Calculated properties

Crystal  Symmetry  Case  Method  Remark  Result
InSiTe  R-3m  Si vacancy  DD-RSH-CAM  further charges may be stable  trap level Et − Ev (1-/2-) 0.42 eV; trap depth Ec − Et (1-/2-) 0.50 eV
Hf3NbN  Pm-3m  -  r²SCAN  metallic, and in good metals electrons carry most of the heat  Pugh's ratio B/G 1.80; vl 4.94 km s⁻¹; transverse wave speed cT 2.79 km s⁻¹; Debye sound velocity vD 3.10 km s⁻¹; Debye temperature TD 355 K; glass limit of κ_lat 0.87 W/m-K
ZrSiTe  P4/nmm  -  r2SCAN+rVV10  -  worst-axis resistivity scaling figure of merit ρ0 × λ 128 ×10⁻¹⁶ Ω m²
BaAs2S4  Cc  -  r2SCAN+rVV10  -  volume 26.9 A^3/atom
CaAcZnGa  F-43m  -  r²SCAN  -  N(EF) 0.36 per eV per atom
NaPdBr4  P21/c  -  r2SCAN+rVV10  -  energy above the hull (EAH) 37 meV/atom; E_coh 2.72 eV/atom; crystallographic density Dx 4.64 g/cc
PbSbF7  P-1  -  r2SCAN+rVV10  -  stiffness matrix element C45 0.3 GPa; stiffness matrix element C46 1.2 GPa; stiffness matrix element C56 3.3 GPa
Pd8Pt2Bi  C2/m  -  r²SCAN  -  worst-axis resistivity scaling figure of merit ρ0 × λ 16.5 ×10⁻¹⁶ Ω m²